Computed values

PET-OMat-S (machine-learned potential) gives Pt$_{2}$NiCo (space group Pmmm, orthorhombic) (ordered, space group Pmmm, 50% unlike pairs) a total energy minus that of the Pmmm configuration in which 17% of pairs are unlike of -3.884 meV/atom.